DFT results

compound	space group	system	theory	remark	theoretical band gap [eV]	expt.
MoCoCl5	C2/m	-	r²SCAN+U	-	2.67	-
PbCs2As2	Ibam	-	hybrid DFT (HSE06)	-	1.29	-
ordered Mg0.5Hg0.5S	P-4m2	-	PBE+D3	-	1.35	-
ordered RuGe0.25Si0.75	R3	under biaxial strain of +2.4% in the (11-20) plane	GW (G₀W₀@PBE)	doubtful: the step to a band edge, which was taken from another method's bands, may not hold here	0.18	-
TaPbO4	C2/c	-	r²SCAN+rVV10	-	1.46	-
tellurium tetrabromide	I-43m	-	hybrid DFT (HSE06)	-	3.33	-
Cu2CaLiP2	P-3m1	-	DFT (r2SCAN)	-	0.00	-
AuZnCsS2	Cmme	-	hybrid DFT (HSE06)	-	2.73	-
cooperite (platinum(II) sulfide)	-	-	rSCAN	-	0.69	optical gap = 0.8 eV (300 K, direct)
carbon	Fd-3m	+0.8% strain applied along the [001] axis	DFT (PBEsol)	-	3.90	unstrained C (diamond, Fd-3m): band gap = 5.4 eV (0 K)
Li5Sn	P6/mmm	-	DFT (r2SCAN)	-	0.00	-
rock-salt copper(I) bromide	-	-	DFT (r2SCAN)	-	0.62	CuBr (zincblende, F-43m): band gap = 2.98 eV